First-principles data

r2SCAN+rVV10 with HSE06 band edges predicts that Fe_{W} in ordered W₀.₈₇₅Mo₀.₁₂₅Se₂ (space group #187) (Wyckoff site 3k, x = 0.83, y = 0.17, z = 0.5) has an emission FWHM at 300 K for hole capture in charge state -1 of 0.17 eV.

hybrid DFT (HSE06) predicts that Fe_{Ga} in beta-Ga₂O₃ (4i position, fractional coordinates 0.34, 0, 0.19) has an emission FWHM at 300 K for hole capture in charge state -1 of 0.67 eV.

r2SCAN with HSE06 band edges gives F_{O} in TiO₂-II (remark: further charges may be stable) an emission FWHM at 300 K for hole capture in charge state 0 of 0.59 eV.

r2SCAN+rVV10 with HSE06 band edges gives As on Se's site in RbBSe3 (space group P21/c) (site 4e at 0.44 0.68 0.68) an emission FWHM at 300 K for electron capture in charge state 0 of 0.52 eV.

r2SCAN with HSE06 band edges predicts that Ta_{La} in LaTa₃O₉ (space group #62) (remark: further charges may be stable) has an emission FWHM at 300 K for hole capture in charge state +1 of 0.65 eV.

DD-RSH-CAM gives Ga on C's site in Si2(CN2)N2 (space group Aea2) an emission FWHM at 300 K for electron capture in charge state 0 of 0.70 eV.

r2SCAN with HSE06 band edges predicts that interstitial O in Sb2(SO4)3 (space group P21/c) has an emission FWHM at 300 K for electron capture in charge state -1 of 0.88 eV.

r2SCAN with HSE06 band edges predicts that As_{Nb} in trigonal LiNbO₃ has an emission FWHM at 300 K for hole capture in charge state -2 of 0.66 eV.

r2SCAN with HSE06 band edges predicts that N on O's site in Sc6TeO12 (space group R-3) (site 18f at 0.03 0.19 0.88) (remark: further charges may be stable) has an emission FWHM at 300 K for electron capture in charge state 0 of 0.73 eV.

r2SCAN with HSE06 band edges gives Pr_{Ba} in Ba₂(BO₃)Br (space group #164) (2d (1/3, 2/3, z) with z = 0.07) (remark: further charges may be stable) an emission FWHM at 300 K for hole capture in charge state 0 of 0.67 eV.

DD-RSH-CAM predicts that Hᵢ in Y₆MoO₁₂ (space group #148) (remark: further charges may be stable) has an emission FWHM at 300 K for hole capture in charge state 0 of 0.74 eV.

r2SCAN with HSE06 band edges gives Pd on Cd's site in CdPdF6 (space group R-3) (remark: further charges may be stable) an emission FWHM at 300 K for electron capture in charge state +1 of 0.47 eV.

r2SCAN with HSE06 band edges gives Ca on Y's site in orthorhombic YF3 (space group Pnma) (remark: further charges may be stable) an emission FWHM at 300 K for electron capture in charge state 0 of 1.01 eV.

r2SCAN with HSE06 band edges gives Co on Sc's site in wolframite-type ScTaO4 (space group P2/c) an emission FWHM at 300 K for electron capture in charge state 0 of 0.59 eV.

r2SCAN with HSE06 band edges gives Mn_{Sn} in BiSnSbO₆ (space group #163) (remark: further charges may be stable) an emission FWHM at 300 K for hole capture in charge state -1 of 0.64 eV.

r2SCAN+rVV10 with HSE06 band edges predicts that Pr_{Ca} in Ca₂Sb₂S₅ (space group #14) (reduced coordinates (0.33, 0.23, 0.17), position 4e) (remark: further charges may be stable) has an emission FWHM at 300 K for hole capture in charge state 0 of 0.54 eV.

r2SCAN with HSE06 band edges predicts that Ca_{Y} in cubic Y₂O₃ (Wyckoff position 8a (0, 0, 0)) (remark: further charges may be stable) has an emission FWHM at 300 K for electron capture in charge state 0 of 0.62 eV.

r2SCAN with HSE06 band edges gives Sr vacancy in Sr3Al3Ge2SbO14 (space group P321) (remark: further charges may be stable) an emission FWHM at 300 K for electron capture in charge state -1 of 0.79 eV.

DD-RSH-CAM gives Cr_{Mg} in Cu₂MgSiSe₄ (space group #31) an emission FWHM at 300 K for hole capture in charge state -1 of 0.23 eV.

r2SCAN with HSE06 band edges predicts that V_{Sr} in SrSiN₂ (space group #14) has an emission FWHM at 300 K for electron capture in charge state -1 of 0.54 eV.

hybrid DFT (HSE06) gives Cl_{O} in Sn₃O₄ (space group #14) (reduced coordinates (0.23, 0.68, 0.5), position 4e) an emission FWHM at 300 K for hole capture in charge state 0 of 0.39 eV.

r2SCAN with HSE06 band edges gives Mo_{V} in V₂O₃(SeO₄)₂ (space group #15) an emission FWHM at 300 K for hole capture in charge state 0 of 0.57 eV.

r2SCAN with HSE06 band edges predicts that V_{Sc} in ScWN₃ (space group #11) has an emission FWHM at 300 K for electron capture in charge state +3 of 0.43 eV.

r2SCAN with HSE06 band edges gives Al_{Mg} in BaAg₂MgV₂O₈ (space group #147) (remark: further charges may be stable) an emission FWHM at 300 K for hole capture in charge state 0 of 0.62 eV.

r2SCAN with HSE06 band edges predicts that Li_{Ca} in ordered CaHf₀.₅Zr₀.₅O₃ (space group #14) has an emission FWHM at 300 K for electron capture in charge state 0 of 0.69 eV.

r2SCAN with HSE06 band edges predicts that interstitial O in Bi2Ti2O7 (space group C2/m) (remark: further charges may be stable) has an emission FWHM at 300 K for electron capture in charge state -1 of 0.70 eV.

r2SCAN with HSE06 band edges gives N_{O} in MgHf₂O₅ (space group #63) (Wyckoff position 8f (0, 0.31, 0.07)) (remark: further charges may be stable) an emission FWHM at 300 K for electron capture in charge state 0 of 0.72 eV.

DD-RSH-CAM gives As on In's site in InAl3As4 (space group P-43m) an emission FWHM at 300 K for hole capture in charge state 0 of 0.22 eV.

r2SCAN with HSE06 band edges predicts that F_{O} in NaPO₃NH₃ (space group #173) has an emission FWHM at 300 K for hole capture in charge state -1 of 1.03 eV.

r2SCAN+rVV10 with HSE06 band edges gives Br_{Te} in BaTe₃ (space group #113) (reduced coordinates (0.2, 0.7, 0.5), position 4e) an emission FWHM at 300 K for hole capture in charge state 0 of 0.35 eV.

r2SCAN with HSE06 band edges gives Y on Ca's site in Ca2Pt3O8 (space group R-3m) (remark: further charges may be stable) an emission FWHM at 300 K for hole capture in charge state 0 of 0.58 eV.

r2SCAN with HSE06 band edges gives Mg_{Te} in Sr₂MgTeO₆ (space group #12) (remark: further charges may be stable) an emission FWHM at 300 K for electron capture in charge state -1 of 0.53 eV.